DFT results

CrZrO4 (P1) by r²SCAN+U → 3d-projected electron count per Cr site in the occupied bands 3.9, Cr 3d-band center vs. VBM (occupied states) -3.27 eV, 4d-projected electron count per Zr site in the occupied bands 1.7, Zr 4d-band center vs. VBM (occupied states) -4.01 eV, 2p-projected electron count per O site in the occupied bands 4.9, O 2p-band center vs. VBM (occupied states) -3.20 eV
K3CaF6 (P21/c) by r²SCAN → 3p-projected electron count per K site in the occupied bands 6.0, band center ε_3p − E_F of occupied K states -9.43 eV, 2p-projected electron count per F site in the occupied bands 5.7, band center ε_2p − E_F of occupied F states -0.89 eV
SmCo3P2 (Pmmn) by r²SCAN → 5d-projected electron count per Sm site in the occupied bands 2.5, band center ε_5d − E_F of occupied Sm states -3.25 eV, 3d-projected electron count per Co site in the occupied bands 7.9, band center ε_3d − E_F of occupied Co states -2.08 eV, 3p-projected electron count per P site in the occupied bands 3.7, band center ε_3p − E_F of occupied P states -4.93 eV
KCaPuF6 (P-31c) by r²SCAN+U → 2p-projected electron count per F site in the occupied bands 5.6, F 2p-band center vs. VBM (occupied states) -5.09 eV
CsAgAlF6 (Pnma) by r²SCAN → 2p-projected electron count per F site in the occupied bands 5.7, F 2p-band center vs. VBM (occupied states) -2.99 eV
Rb3LiCu2Br8 (C2/m) by r²SCAN+U+rVV10 → 4p-projected electron count per Rb site in the occupied bands 6.0, Rb 4p-band center vs. VBM (occupied states) -9.51 eV, 3d-projected electron count per Cu site in the occupied bands 9.5, Cu 3d-band center vs. VBM (occupied states) -3.25 eV, 4p-projected electron count per Br site in the occupied bands 5.6, Br 4p-band center vs. VBM (occupied states) -1.57 eV
C28H28CdCl2N8 (P-1) by r²SCAN+rVV10 → 4d-projected electron count per Cd site in the occupied bands 10, Cd 4d-band center vs. VBM (occupied states) -5.95 eV, 2p-projected electron count per C site in the occupied bands 2.8, C 2p-band center vs. VBM (occupied states) -4.67 eV, 2p-projected electron count per N site in the occupied bands 3.4, N 2p-band center vs. VBM (occupied states) -4.48 eV
Ba2MnInS5 (Cmc21) by r²SCAN+rVV10 → 5p-projected electron count per In site in the occupied bands 1.6, 3p-projected electron count per S site in the occupied bands 5.0, S 3p-band center vs. VBM (occupied states) -2.05 eV
RbBiF6 (R-3) by r²SCAN → 4p-projected electron count per Rb site in the occupied bands 6.0, Rb 4p-band center vs. VBM (occupied states) -5.62 eV, 6s-projected electron count per Bi site in the occupied bands 0.9, Bi 6s-band center vs. VBM (occupied states) -7.31 eV, 6p-projected electron count per Bi site in the occupied bands 0.8, Bi 6p-band center vs. VBM (occupied states) -2.83 eV
Pd9AuIn2 (P4/mmm) by r²SCAN → 5p-projected electron count per In site in the occupied bands 1.9, band center ε_5p − E_F of occupied In states -3.69 eV
FrAuThTe3 (Cmcm) by r²SCAN+rVV10 → 5d-projected electron count per Au site in the occupied bands 9.7, Au 5d-band center vs. VBM (occupied states) -3.92 eV, 6d-projected electron count per Th site in the occupied bands 2.5, 5f-projected electron count per Th site in the occupied bands 0.6, Th 5f-band center vs. VBM (occupied states) -1.27 eV, 5s-projected electron count per Te site in the occupied bands 1.7
Zr2Ni3Al5 (Cmc21) by r²SCAN → 4d-projected electron count per Zr site in the occupied bands 3.2, band center ε_4d − E_F of occupied Zr states -2.26 eV, 3d-projected electron count per Ni site in the occupied bands 8.9, band center ε_3d − E_F of occupied Ni states -2.28 eV, 3p-projected electron count per Al site in the occupied bands 2.3, band center ε_3p − E_F of occupied Al states -3.29 eV
YAg4Ga2 (Cmmm) by r²SCAN → 4p-projected electron count per Ga site in the occupied bands 2.6, band center ε_4p − E_F of occupied Ga states -2.84 eV
MgRh2PdC (P4/mmm) by r²SCAN → 4d-projected electron count per Rh site in the occupied bands 8.2, band center ε_4d − E_F of occupied Rh states -2.48 eV, 4d-projected electron count per Pd site in the occupied bands 9.1, band center ε_4d − E_F of occupied Pd states -3.38 eV, 2p-projected electron count per C site in the occupied bands 3.2, band center ε_2p − E_F of occupied C states -5.75 eV
ordered SrNiAs0.5P0.5 (P-6m2) by r²SCAN → 3d-projected electron count per Ni site in the occupied bands 9.0, band center ε_3d − E_F of occupied Ni states -1.47 eV, 4s-projected electron count per As site in the occupied bands 1.7, band center ε_4s − E_F of occupied As states -11.01 eV, 4p-projected electron count per As site in the occupied bands 4.4, band center ε_4p − E_F of occupied As states -3.03 eV
Mg3In12Sn (P4/mmm) by r²SCAN → 5p-projected electron count per Sn site in the occupied bands 2.2, band center ε_5p − E_F of occupied Sn states -3.19 eV
Sr2PtAgIn4 (Amm2) by r²SCAN → 5p-projected electron count per In site in the occupied bands 2.4, band center ε_5p − E_F of occupied In states -2.54 eV
Co3Ga (P63/mmc) by r²SCAN → 3d-projected electron count per Co site in the occupied bands 7.8, band center ε_3d − E_F of occupied Co states -2.79 eV, 4s-projected electron count per Ga site in the occupied bands 1.3, band center ε_4s − E_F of occupied Ga states -7.97 eV, 4p-projected electron count per Ga site in the occupied bands 2.8, band center ε_4p − E_F of occupied Ga states -4.32 eV
LaCuZnIn (F-43m) by r²SCAN → 5d-projected electron count per La site in the occupied bands 2.9, band center ε_5d − E_F of occupied La states -2.58 eV, 4f-projected electron count per La site in the occupied bands 0.2, band center ε_4f − E_F of occupied La states -1.67 eV, 3d-projected electron count per Cu site in the occupied bands 9.7, band center ε_3d − E_F of occupied Cu states -3.05 eV
Ba2MgGa2 (C2/m) by r²SCAN → 5p-projected electron count per Ba site in the occupied bands 6.0, band center ε_5p − E_F of occupied Ba states -14.07 eV, 4s-projected electron count per Ga site in the occupied bands 1.5, band center ε_4s − E_F of occupied Ga states -5.90 eV, 4p-projected electron count per Ga site in the occupied bands 3.1, band center ε_4p − E_F of occupied Ga states -1.46 eV
Rb2HgPdF6 (Fm-3m) by r²SCAN → 4p-projected electron count per Rb site in the occupied bands 6.0, Rb 4p-band center vs. VBM (occupied states) -9.97 eV, 5d-projected electron count per Hg site in the occupied bands 9.9, Hg 5d-band center vs. VBM (occupied states) -5.60 eV, 4d-projected electron count per Pd site in the occupied bands 8.3, Pd 4d-band center vs. VBM (occupied states) -2.23 eV
CuCr4Se8 (F-43m) by r²SCAN → 3d-projected electron count per Cu site in the occupied bands 9.6, band center ε_3d − E_F of occupied Cu states -2.34 eV, 3d-projected electron count per Cr site in the occupied bands 4.8, band center ε_3d − E_F of occupied Cr states -1.94 eV, 4p-projected electron count per Se site in the occupied bands 4.5, band center ε_4p − E_F of occupied Se states -2.69 eV
ordered Cs0.5Rb1.5ThTe3 (C2/m) by r²SCAN+rVV10 → 5p-projected electron count per Cs site in the occupied bands 6.0, Cs 5p-band center vs. VBM (occupied states) -7.85 eV, 4p-projected electron count per Rb site in the occupied bands 6.0, Rb 4p-band center vs. VBM (occupied states) -11.13 eV, 6d-projected electron count per Th site in the occupied bands 2.4, 5f-projected electron count per Th site in the occupied bands 0.6
MgIn2S4 (P4122) by r²SCAN → 5s-projected electron count per In site in the occupied bands 0.9, In 5s-band center vs. VBM (occupied states) -5.99 eV, 5p-projected electron count per In site in the occupied bands 1.5, 3p-projected electron count per S site in the occupied bands 4.9, S 3p-band center vs. VBM (occupied states) -1.88 eV
PaCo5P2 (Immm) by r²SCAN → 3p-projected electron count per P site in the occupied bands 3.5, band center ε_3p − E_F of occupied P states -5.63 eV
Rb2KHoF6 (P21/c) by r²SCAN → 4p-projected electron count per Rb site in the occupied bands 6.0, Rb 4p-band center vs. VBM (occupied states) -6.73 eV, 3p-projected electron count per K site in the occupied bands 6.0, K 3p-band center vs. VBM (occupied states) -8.90 eV, 5d-projected electron count per Ho site in the occupied bands 1.1, Ho 5d-band center vs. VBM (occupied states) -1.17 eV
Mg3NiAg2 (P4/mmm) by r²SCAN → 3d-projected electron count per Ni site in the occupied bands 9.1, band center ε_3d − E_F of occupied Ni states -1.65 eV, 4d-projected electron count per Ag site in the occupied bands 9.9, band center ε_4d − E_F of occupied Ag states -5.40 eV
AuCu3-type ScGa3 by r²SCAN → 3d-projected electron count per Sc site in the occupied bands 2.1, band center ε_3d − E_F of occupied Sc states -2.31 eV, 4s-projected electron count per Ga site in the occupied bands 1.1, band center ε_4s − E_F of occupied Ga states -6.48 eV, 4p-projected electron count per Ga site in the occupied bands 2.1, band center ε_4p − E_F of occupied Ga states -3.89 eV
RbIn3Cr2O8(OH)6 (R-3m) by r²SCAN → 3d-projected electron count per Cr site in the occupied bands 3.9, Cr 3d-band center vs. VBM (occupied states) -3.57 eV, 2p-projected electron count per O site in the occupied bands 4.8, O 2p-band center vs. VBM (occupied states) -2.19 eV, 1s-projected electron count per H site in the occupied bands 0.3, H 1s-band center vs. VBM (occupied states) -5.21 eV
Cs2(H3PO4)(SeO4) (P21/c) by r²SCAN → 4p-projected electron count per Se site in the occupied bands 1.4, Se 4p-band center vs. VBM (occupied states) -4.62 eV, 2p-projected electron count per O site in the occupied bands 5.0, O 2p-band center vs. VBM (occupied states) -2.21 eV
La3Zn4Sn4 (Immm) by r²SCAN → 5d-projected electron count per La site in the occupied bands 2.4, band center ε_5d − E_F of occupied La states -2.05 eV, 4f-projected electron count per La site in the occupied bands 0.1, band center ε_4f − E_F of occupied La states -1.63 eV, 3d-projected electron count per Zn site in the occupied bands 9.9, band center ε_3d − E_F of occupied Zn states -7.86 eV
PbTc2O6 (R-3m) by r²SCAN → 2p-projected electron count per O site in the occupied bands 4.8, band center ε_2p − E_F of occupied O states -4.50 eV